DFT results

| Compound | Symmetry | System | Theory | Distance between the film's outermost nuclei other than H [Å] | Shortest distance between two atoms other than H [Å] |
|---|---|---|---|---|---|
| SiGe(010) surface | Pnnm, #58 | 11.8 Å film, hydrogen-capped | HSE06 hybrid DFT | 9.773 | 2.341 |